Simulation summary

| crystal | symmetry | case | functional | remark | result | measured |
|---|---|---|---|---|---|---|
| LaRh6Ge4 | P-6m2 | - | DFT (r2SCAN) | - | 400–700 nm absorption cross section per volume of a sphere in water in the small-particle limit 13 μm²/μm³; 700–1350 nm absorption cross section per volume of a sphere in water in the small-particle limit 4.2 μm²/μm³ | - |
| KMnS2 | C2/c | - | DFT (r2SCAN) | - | energy above the convex hull 41 meV atom⁻¹; cohesive energy (E_coh) 3.63 eV/atom; crystallographic density Dx 2.44 g/cm^3 | - |
| ZrNiPt2 | P4/mmm | - | DFT (r2SCAN) | - | resistivity–mean free path product along the worst axis 55.6 ×10⁻¹⁶ Ω m² | - |
| Al2BiAsTe4 | P2/m | - | DFT-PBEsol | - | ΔEf -0.07 eV/atom | - |
| Sc3Co2Si7 | Cmmm | - | DFT (r2SCAN) | - | bare plasma frequency ωpl 4.00 eV; root mean square (RMS) electron velocity on the Fermi surface 4.28 ×10⁵ m/s; interconnect figure of merit ρλ 14.1 ×10⁻¹⁶ Ω m²; minimum unscreened plasma frequency 2.71 eV; highest plasma frequency ωp in any direction 4.54 eV; ρλ product along the best axis 11.0 ×10⁻¹⁶ Ω m² | - |
| BaTeSe3 | P2_1/m | - | r²SCAN+rVV10 | - | mh* along b 0.32 m_0; hole mass 2° off the bc-plane normal 0.82 m_0; hole effective mass mh* at 2° from [001] 7.1 m_0 | - |
| Pt6AgSb | Fm-3m | - | hybrid DFT (HSE06) | - | calculated band gap 0.00 eV | - |
| Tl2Sn3Se6 | C2/m | - | r²SCAN+rVV10 | - | electric field gradient Vzz at Tl -12.0 ×10²¹ V/m²; asymmetry parameter of the electric field gradient at Tl 0.26 | - |
| NaBa2O | Cmme | - | r²SCAN+rVV10 | - | elastic stiffness C11 33.7 GPa; elastic stiffness C12 7.1 GPa; elastic stiffness C13 4.8 GPa; elastic stiffness C22 13.8 GPa; elastic stiffness C23 7.2 GPa; elastic stiffness C33 16.4 GPa | - |
| As2TeSe2 | R3m | - | hybrid DFT (HSE06) | - | calculated band gap 0.86 eV | As2TeSe2 (amorphous): optical gap = 1.01 eV (optical absorption edge) |
| Y2ScNi9 | R-3m | at 6 GPa | PBEsol+DMFT | - | max. long-lived d moment (PM state) 0.120 μB; largest instantaneous d-shell moment m_inst 1.013 μB; quasiparticle mass enhancement 1.500 | - |
| CdCuOS | P4/nmm | +1.5% biaxial strain in the (100) plane | SevenNet-0 (machine-learned potential) | without LO-TO splitting | maximum zone-center phonon frequency (no LO-TO splitting) 523 cm-1 | - |